PBE gives Co8GeP5 (No. 63) a cell volume of 642.9 Å³ and a number of atoms in the cell of 56.

PBE predicts that hydrophilite (CaCl2) has a unit cell volume of 173.9 Å³, a number of formula units Z of 2 and a volume per atom of 28.98 Å³.

HSE06 predicts that hcp Ag has a unit cell volume of 35.58 Å³ and a number of atoms in the cell of 2.

r²SCAN predicts that Sr2In7Sn (No. 115) has a cell volume V of 297.4 Å³ and a number of atoms in the cell of 10.

r²SCAN predicts that Mg2CdWO6 (No. 146) has a cell volume (hexagonal axes, Z = 3) of 340.5 Å³.

BEEF-vdW predicts that HfZrTiSe6 (P312) has a unit-cell volume (Z = 1) of 239.2 Å³.

HSE06+D3 predicts that Sr2Bi2O2Te3 (No. 12) has a volume of the conventional unit cell of 475.4 Å³, a number of formula units Z of 2 and a volume per atom of 26.41 Å³.

r2SCAN+U gives Fe2Cr2As2O9 (No. 55) a conventional cell volume of 372.9 Å³ and a number of atoms in the cell of 30.

HISS gives TaRuPtCu (No. 47) a volume of the conventional unit cell (Z = 1) of 56.74 Å³.

LDA predicts that PbSe (No. 139) has a unit cell volume (4 atoms) of 112.2 Å³ and a volume per atom of 28.04 Å³.

PBEsol predicts that Cr2FeCo3Ga2C2 (Fmmm) has a volume of the unit cell (Z = 4) of 423.2 Å³.

MACE-MPA-0 (machine-learned potential) gives Y2Ni2Sn (Immm) a volume of the unit cell (10 atoms) of 201.3 Å³.

AM05 gives ordered Hg0.5Zn0.5S (No. 160) a cell volume V (hexagonal axes, 24 atoms) of 538.3 Å³ and a volume per atom of 22.43 Å³.

r²SCAN gives NaSr7Ge8O24 (No. 221) a unit cell volume of 437.2 Å³ and a number of formula units Z of 1.

r²SCAN predicts that VS (No. 62) has a unit cell volume (Z = 4) of 108.1 Å³.

r²SCAN gives Ta3NbC4 (No. 65) a unit-cell volume of 178.4 Å³ and a number of formula units Z of 2.

r2SCAN+U+rVV10 gives FeTa3O6F6 (No. 148) a cell volume (hexagonal axes) of 650.9 Å³, a number of formula units Z of 3 and a volume per atom of 13.56 Å³.

SevenNet-l3i5 (machine-learned potential) gives In2GaAlAs4 (No. 160) a unit cell volume (hexagonal axes) of 639.6 Å³, a number of formula units Z of 3 and a volume per atom of 26.65 Å³.

rigid-ion Morse (force field) gives BaSr2Zr3O9 (No. 123) a volume of the unit cell of 217.7 Å³, a number of atoms in the cell of 15 and a volume per atom of 14.51 Å³.

r²SCAN gives LuBiO4 (No. 14) a volume of the unit cell of 313.6 Å³, a number of formula units Z of 4 and a volume per atom of 13.07 Å³.

PET-MAD-S 1.6 (machine-learned potential) gives VP (No. 62) a unit cell volume of 105.9 Å³ and a number of formula units Z of 4.

OFR2 gives TiHf8 (No. 191) a unit cell volume (Z = 1) of 188.7 Å³.

PBE+D3(BJ) predicts that WTiS2Se2 (No. 187) has a unit cell volume of 114.5 Å³ and a number of atoms in the cell of 6.

HSE06 gives spinel ZnGa2O4 (Fd-3m) a unit-cell volume of 579.0 Å³ and a number of atoms in the cell of 56.